Computed values

With DFT (PBEsol), we obtain for Cd1 Mg2 O3 (Cmcm) a lowest optical-branch frequency at the BZ center (negative for an imaginary mode) of 103.7 cm⁻¹, a lattice thermal conductivity at 300 K, averaged over x, y and z of 6.025 W m-1 K-1 and a Tr(κ_L)/3 at 300 K with zero isotopic mass variance of 6.076 W m-1 K-1.